[DFT (r2SCAN)] As7Co12Sc2 in #174: E above hull = 48 meV atom⁻¹, energy of cohesion = 4.40 eV atom⁻¹, density of states at the Fermi energy = 0.37 per eV per atom, Sommerfeld constant without mass enhancement = 18.3 mJ/(mol K²), crystallographic density Dx = 8.14 g/cc
[DFT (r2SCAN)] Au4SnSr5 in #123: E above hull = 65 meV atom⁻¹, energy of cohesion = 3.34 eV atom⁻¹, density of states at the Fermi energy = 0.60 per eV per atom, Sommerfeld constant without mass enhancement = 14.1 mJ/(mol K²), crystallographic density Dx = 7.80 g/cc, heat of formation with spin-orbit effects included = -0.745 eV atom⁻¹
[DFT (r2SCAN)] Ce2NiIr in P21/m: E above hull = 46 meV atom⁻¹, energy of cohesion = 5.51 eV atom⁻¹, density of states at the Fermi energy = 1.60 per eV per atom, Sommerfeld constant without mass enhancement = 15.08 mJ/(mol K²), crystallographic density Dx = 10.41 g/cc, heat of formation with spin-orbit effects included = -0.578 eV atom⁻¹
[DFT (r2SCAN)] SrIr6In12 in R-3m: E above hull = 70 meV atom⁻¹, energy of cohesion = 4.12 eV atom⁻¹, density of states at the Fermi energy = 0.35 per eV per atom, Sommerfeld constant without mass enhancement = 16.0 mJ/(mol K²), crystallographic density Dx = 10.53 g/cc, heat of formation with spin-orbit effects included = -0.251 eV atom⁻¹
[DFT (r2SCAN)] O2S2Sc3 in #12: E above hull = 64 meV atom⁻¹, energy of cohesion = 6.31 eV atom⁻¹, density of states at the Fermi energy = 0.39 per eV per atom, Sommerfeld constant without mass enhancement = 6.44 mJ/(mol K²), crystallographic density Dx = 3.45 g/cc
[DFT (r2SCAN)] Hf3Al in Pm-3m: E above hull = 16 meV atom⁻¹, energy of cohesion = 5.91 eV atom⁻¹, density of states at the Fermi energy = 0.80 per eV per atom, Sommerfeld constant without mass enhancement = 7.56 mJ/(mol K²), crystallographic density Dx = 11.58 g/cc, heat of formation with spin-orbit effects included = -0.241 eV atom⁻¹
[DFT (r2SCAN)] FeGaSe8V3 in #160: E above hull = 0.0 meV atom⁻¹, energy of cohesion = 4.02 eV atom⁻¹, density of states at the Fermi energy = 0.19 per eV per atom, Sommerfeld constant without mass enhancement = 5.7 mJ/(mol K²), crystallographic density Dx = 5.61 g/cc
[DFT (r2SCAN)] CoNi4Zn5 in #123: E above hull = 20 meV atom⁻¹, energy of cohesion = 3.27 eV atom⁻¹, density of states at the Fermi energy = 0.31 per eV per atom, Sommerfeld constant without mass enhancement = 7.3 mJ/(mol K²), crystallographic density Dx = 8.82 g/cc
[DFT (r2SCAN)] Ni5Pd3 in P4/mmm: E above hull = 48 meV atom⁻¹, energy of cohesion = 4.41 eV atom⁻¹, density of states at the Fermi energy = 1.10 per eV per atom, Sommerfeld constant without mass enhancement = 20.72 mJ/(mol K²), crystallographic density Dx = 10.36 g/cc
[DFT (r2SCAN)] AuPt3 in #221: E above hull = 49 meV atom⁻¹, energy of cohesion = 5.07 eV atom⁻¹, density of states at the Fermi energy = 0.85 per eV per atom, Sommerfeld constant without mass enhancement = 8.00 mJ/(mol K²), crystallographic density Dx = 20.57 g/cc, heat of formation with spin-orbit effects included = 0.042 eV atom⁻¹
[DFT (r2SCAN)] Fe4Rh15Cu in P4/mmm: E above hull = 40 meV atom⁻¹, energy of cohesion = 5.28 eV atom⁻¹, density of states at the Fermi energy = 0.88 per eV per atom, Sommerfeld constant without mass enhancement = 41.8 mJ/(mol K²), crystallographic density Dx = 11.31 g/cc
[DFT (r2SCAN)] AuPdSb4 in #14: E above hull = 0.0 meV atom⁻¹, energy of cohesion = 3.16 eV atom⁻¹, density of states at the Fermi energy = 0.45 per eV per atom, Sommerfeld constant without mass enhancement = 6.36 mJ/(mol K²), crystallographic density Dx = 9.03 g/cc, heat of formation with spin-orbit effects included = -0.213 eV atom⁻¹
[r²SCAN+U] CrGeO6Rh in #102: E above hull = 31 meV atom⁻¹, density of states at the Fermi energy = 0.08 per eV per atom, Sommerfeld constant without mass enhancement = 1.62 mJ/(mol K²), crystallographic density Dx = 6.10 g/cc
[DFT (r2SCAN)] CuSi2Y3 in #62: E above hull = 0.0 meV atom⁻¹, energy of cohesion = 5.00 eV atom⁻¹, density of states at the Fermi energy = 0.59 per eV per atom, Sommerfeld constant without mass enhancement = 8.34 mJ/(mol K²), crystallographic density Dx = 4.79 g/cc
[DFT (r2SCAN)] CaEu2N4U in #139: E above hull = 23 meV atom⁻¹, energy of cohesion = 5.35 eV atom⁻¹, density of states at the Fermi energy = 1.26 per eV per atom, Sommerfeld constant without mass enhancement = 23.76 mJ/(mol K²), crystallographic density Dx = 8.42 g/cc, heat of formation with spin-orbit effects included = -1.498 eV atom⁻¹
[DFT (r2SCAN)] Ni2IrGa3 in P4/mmm: E above hull = 56 meV atom⁻¹, energy of cohesion = 4.54 eV atom⁻¹, density of states at the Fermi energy = 0.35 per eV per atom, Sommerfeld constant without mass enhancement = 4.92 mJ/(mol K²), crystallographic density Dx = 11.41 g/cc, heat of formation with spin-orbit effects included = -0.371 eV atom⁻¹